Simulation summary

orthorhombic Co20 Fe1 Mn1 Ni2 (Amm2) by PET-OMat-S (machine-learned potential) => conventional cell volume 520.1 Å³, number of formula units Z 2